Task: estimate the r²SCAN with HSE06 band edges result for Co on Mg's site in antifluorite Mg2Sn in Fm-3m (remark: further charges may be stable).
Answer: no. of unpaired e⁻ (charge -1) 2

Task: estimate the r²SCAN with HSE06 band edges result for interstitial Tl in TlCd(NO2)3 in R3.
Answer: no. of unpaired e⁻ (charge +1) 0.00 and no. of unpaired e⁻ (charge 0) 1

Q: What does r²SCAN with HSE06 band edges give for magnesium incorporated on the aluminum sublattice in Al2GaN3 in Cm, monoclinic (on the 2a site, fractional coordinates 0.39, 0, 0.28) (remark: further charges may be stable)?
A: The no. of unpaired e⁻ (charge 0) is 1 and the no. of unpaired e⁻ (charge -1) is 0.00.

Q: What does r²SCAN with HSE06 band edges give for a missing nickel atom in Ni2O7Sc2 in Fd-3m, cubic?
A: The no. of unpaired e⁻ (charge +4) is 0.00, the no. of unpaired e⁻ (charge +2) is 0.00, the no. of unpaired e⁻ (charge +1) is 1, the no. of unpaired e⁻ (charge 0) is 0.00 and the no. of unpaired e⁻ (charge -1) is 1.

Q: What does r²SCAN+rVV10 with HSE06 band edges give for a missing carbon atom in CdC4N2H4Cl2 in C2/m, monoclinic?
A: The no. of unpaired e⁻ (charge +2) is 0.00, the no. of unpaired e⁻ (charge +1) is 1, the no. of unpaired e⁻ (charge 0) is 0.00 and the no. of unpaired e⁻ (charge -1) is 1.

Q: What does r²SCAN with HSE06 band edges give for Se on S's site in KTaS5 in P21/c (site 4e at 0.45 0.08 0.05) (remark: further charges may be stable)?
A: The no. of unpaired e⁻ (charge +1) is 1 and the no. of unpaired e⁻ (charge 0) is 0.00.

Q: What does r²SCAN with HSE06 band edges give for tungsten incorporated on the carbon sublattice in 4H-silicon carbide (Wyckoff site 2b, x = 1/3, y = 2/3, z = 0.44) (remark: further charges may be stable)?
A: The no. of unpaired e⁻ (charge +3) is 1, the no. of unpaired e⁻ (charge +2) is 0.00, the no. of unpaired e⁻ (charge +1) is 1, the no. of unpaired e⁻ (charge 0) is 0.00 and the no. of unpaired e⁻ (charge -1) is 1.

Q: What does r²SCAN+rVV10 with HSE06 band edges give for an antimony antisite on the indium site in Al2InSb3 in Cc, monoclinic (remark: further charges may be stable)?
A: The no. of unpaired e⁻ (charge +2) is 0.00, the no. of unpaired e⁻ (charge +1) is 1 and the no. of unpaired e⁻ (charge 0) is 0.00.

Task: estimate the r²SCAN+rVV10 with HSE06 band edges result for bromine incorporated on the selenium sublattice in InSe3Si in P-31m, trigonal (remark: further charges may be stable).
Answer: no. of unpaired e⁻ (charge +1) 0.00 and no. of unpaired e⁻ (charge 0) 1

Q: What does r²SCAN with HSE06 band edges give for molybdenum incorporated on the tungsten sublattice in O11P2W2 in Pnma, orthorhombic (4c site (0.2, 0.25, 0.6)) (remark: Its formation energy is below zero at every Fermi level, so either the crystal takes up this defect in bulk, or a competing phase that would limit it isn't listed)?
A: The no. of unpaired e⁻ (charge 0) is 0.00 and the no. of unpaired e⁻ (charge -1) is 1.

Task: estimate the r²SCAN with HSE06 band edges result for nitrogen incorporated on the oxygen sublattice in barytocalcite barium calcium carbonate (Wyck. 4f, x/a = 0.35, y/b = 0.54, z/c = 0.11).
Answer: no. of unpaired e⁻ (charge +1) 0.00, no. of unpaired e⁻ (charge 0) 1 and no. of unpaired e⁻ (charge -1) 0.00

Q: What does r²SCAN with HSE06 band edges give for a missing phosphorus atom in CuAu-ordered AsGa2P in P-4m2, tetragonal (remark: further charges may be stable)?
A: The no. of unpaired e⁻ (charge +3) is 0.00, the no. of unpaired e⁻ (charge +1) is 0.00, the no. of unpaired e⁻ (charge -1) is 0.00, the no. of unpaired e⁻ (charge -2) is 1 and the no. of unpaired e⁻ (charge -3) is 0.00.

Task: estimate the r²SCAN with HSE06 band edges result for nitrogen incorporated on the oxygen sublattice in antimony trioxide in Pccn, orthorhombic (crystallographic site 8e, x/a = 0.15, y/b = 0.06, z/c = 0.86).
Answer: no. of unpaired e⁻ (charge +1) 0.00, no. of unpaired e⁻ (charge 0) 1 and no. of unpaired e⁻ (charge -1) 0.00

Q: What does r²SCAN with HSE06 band edges give for boron incorporated on the indium sublattice in InIrMgZr in F-43m, cubic?
A: The no. of unpaired e⁻ (charge 0) is 0.00 and the no. of unpaired e⁻ (charge -1) is 1.

Q: What does r²SCAN with HSE06 band edges give for F on O's site in MgTeO4 in P2/c (site 4g at 0.24 0.12 0.59)?
A: The no. of unpaired e⁻ (charge +1) is 0.00, the no. of unpaired e⁻ (charge 0) is 1 and the no. of unpaired e⁻ (charge -1) is 0.00.

Task: estimate the r²SCAN with HSE06 band edges result for a missing fluorine atom in AlBaFO4Sr2 in I4/mcm, tetragonal.
Answer: no. of unpaired e⁻ (charge +1) 0.00, no. of unpaired e⁻ (charge 0) 1 and no. of unpaired e⁻ (charge -1) 0.00

Q: What does r²SCAN with HSE06 band edges give for Al vacancy in Ga3AlP4 in P-43m?
A: The no. of unpaired e⁻ (charge +3) is 0.00, the no. of unpaired e⁻ (charge +1) is 0.00, the no. of unpaired e⁻ (charge -1) is 2, the no. of unpaired e⁻ (charge -2) is 1 and the no. of unpaired e⁻ (charge -3) is 0.00.

Task: estimate the r²SCAN with HSE06 band edges result for a cadmium antisite on the potassium site in CdK2O6Se2 in R-3m, rhombohedral.
Answer: no. of unpaired e⁻ (charge +1) 0.00, no. of unpaired e⁻ (charge 0) 1, no. of unpaired e⁻ (charge -1) 0.00 and no. of unpaired e⁻ (charge -3) 0.00

Task: estimate the r²SCAN with HSE06 band edges result for interstitial Sc in Sc2In4O9 in P-3c1 (remark: further charges may be stable).
Answer: no. of unpaired e⁻ (charge +3) 0.00 and no. of unpaired e⁻ (charge +2) 1

Q: What does r²SCAN with HSE06 band edges give for Zr on Sc's site in CuScS2 in P3m1?
A: The no. of unpaired e⁻ (charge +1) is 0.00, the no. of unpaired e⁻ (charge 0) is 1 and the no. of unpaired e⁻ (charge -1) is 2.

Task: estimate the r²SCAN with HSE06 band edges result for Mg on In's site in In3PO4 in P63.
Answer: no. of unpaired e⁻ (charge +1) 0.00, no. of unpaired e⁻ (charge 0) 1 and no. of unpaired e⁻ (charge -1) 0.00

Q: What does r²SCAN+rVV10 with HSE06 band edges give for As on Se's site in Ba2TeSe2 in I4/mmm?
A: The no. of unpaired e⁻ (charge +1) is 2, the no. of unpaired e⁻ (charge 0) is 1 and the no. of unpaired e⁻ (charge -1) is 0.00.

Q: What does r²SCAN+rVV10 with HSE06 band edges give for lithium incorporated on the cadmium sublattice in CsNiCl3-type cesium cadmium bromide (remark: further charges may be stable)?
A: The no. of unpaired e⁻ (charge 0) is 1 and the no. of unpaired e⁻ (charge -1) is 0.00.

Task: estimate the r²SCAN+rVV10 with HSE06 band edges result for nitrogen incorporated on the selenium sublattice in AsBa2BrSe3 in Pnma, orthorhombic (8d site (0.21, 0.0, 0.42)).
Answer: no. of unpaired e⁻ (charge +1) 0.00, no. of unpaired e⁻ (charge 0) 1 and no. of unpaired e⁻ (charge -1) 0.00